Simulation summary

Calculations on bromine nitrate (P2_12_12_1, No. 19) with r2SCAN+rVV10 yield a conduction-band density-of-states effective mass of 3.4 mₑ, an effective density of states in the conduction band at 300 K of 1.5e+20 cm⁻³, an energy difference between the first and second conduction bands of 0.06 eV, a valence-band hole effective mass of 2.1 mₑ, a hole DOS effective mass of 2.5 mₑ and a valence-band effective DOS at 300 K of 9.8e+19 cm⁻³.